compound  symmetry  case  functional  remark  result
melt-quenched amorphous 41.8Ta2O5·58.2GeO2  -  -  r2SCAN with HSE06's shift  a learned potential made the glass  calculated Eg (Tauc) 4.886 eV; n (λ = 633 nm) 1.932
two-layer pseudowollastonite (CaSiO3)  C2/c  -  DD-r2SCANH  -  calculated band-gap energy 8.65 eV
CaY  P4/nmm  -  r2SCAN  -  magnetization M 0.22 Bohr magnetons per atom
Ca2Si3O8  #12  -  HSE06  -  calculated smallest valence-to-conduction band gap at the same k-point 6.649 eV; median optical excitation energy 14.90 eV
IrSi(101)/B4C(010)  -  -  r2SCAN+rVV10  -  shortest interfacial contact distance 1.92 angstrom; interface dipole potential 0.766 eV
PtAsO2F6  #65  -  r2SCAN+rVV10  -  electronic DOS in a window of about ±0.2 eV centered on the Fermi energy 0.384 states/eV per atom; spin polarization near EF -90.27 %; largest atomic spin magnetic moment 0.329 μB
Ba2AuGa5  #63  -  r2SCAN  -  density of states at the Fermi energy including spin-orbit interaction 0.40 per eV per atom
ZnxCd1−xS (x = 0.625)/ZnSe interface on a (110) Zn0.625Cd0.375S substrate  -  -  HSE06 + spin-orbit coupling  -  barrier height for electrons going from Zn0.625Cd0.375S to ZnSe 0.323 eV; barrier height for holes going from Zn0.625Cd0.375S to ZnSe -0.724 eV; calculated band gap Eg of Zn0.625Cd0.375S 2.735 eV; calculated band gap Eg of ZnSe 2.334 eV
Zr5Ti3N8  #123  -  LDA  -  electronic DOS in a window of about ±0.4 eV centered on the Fermi energy 0.385 states/eV per atom
CaSn4Te5  #71  -  r2SCAN+rVV10 and r2SCAN  -  strongest IR peak position 12 1/cm; integrated intensity of the strongest infrared absorption band 2979 km/mol; IR intensity summed over all modes 8729 km/mol; wavenumber of the highest-lying longitudinal polar phonon 184 1/cm
GdVxAl1−xO3 (x = 0.25)  #62  random alloy  r2SCAN+U  -  mean nearest-neighbour V–O distance 1.99 angstrom; mean nearest-neighbour Al–O distance 1.92 angstrom
Na4H2O2BrCl  #6  -3% [010] uniaxial strain, lateral dimensions fixed  PET-OMat-S (machine-learned potential)  -  lowest optical phonon frequency at Γ (imaginary shown as negative) 69.30 1/cm